Simulation summary

Within HSE06, La5Y3O12 in P3m1 is found to have a unit cell volume (Z = 1) of 305.8 Å³ and a volume per atom of 15.29 Å³.
Ag2PdSn in Pmm2 was studied in MACE-MPA-0 (machine-learned potential), where its cell volume equals 146.0 Å³ and its number of formula units Z equals 2.
Within SCAN+rVV10, ZnS in P6222 is found to have a unit-cell volume of 105.2 Å³ and a number of atoms in the cell of 6.
Within r2SCANh, Cs2BiO2I in C2/m is found to have a volume of the conventional unit cell (Z = 4) of 823.7 Å³ and a volume per atom of 34.32 Å³.
Within r2SCAN+SOC, Y2SiS in I4_1/amd is found to have a cell volume of 372.5 Å³ and a number of atoms in the cell of 16.
BiGaF6 in R-3 was studied in PET-MAD-S 1.6 (machine-learned potential), where its cell volume V (hexagonal axes, 24 atoms) equals 345.6 Å³.
Within N12, Ta5As2P3 in P-6m2 is found to have a unit cell volume of 156.4 Å³ and a number of formula units Z of 1.
Within PBEsol, CaS2 in Immm is found to have a conventional cell volume (Z = 2) of 134.7 Å³.